DFT results

## cubic CsRbPa₂Te₆ in Fm3̄m, no. 225
r2SCAN+rVV10 results
total magnetic moment: 0.00 μB/formula unit

## hexagonal V₂W₂GeC₃ in P6̄m2, no. 187
r2SCAN meta-GGA results
remark: the magnetic order is undecided
net magnetic moment: 0.00 μB per formula unit

## rhombohedral Mg₂Co₃Ga in R3̄m, no. 166
r2SCAN meta-GGA results
total magnetic moment per formula unit: 4.20 μB

## hexagonal NbCo in P6̄m2, no. 187
DFT (PBEsol) results
remark: another spin order may be lower
total spin moment: 0.64 μB per formula unit